First-principles data

We ran AM05+U on BeZn3S4 (space group I-42m) (remark: doubtful: it includes the strain energy of another functional's geometry) and found that its ΔE (vs. P-43m phase) is -6.66 meV atom⁻¹.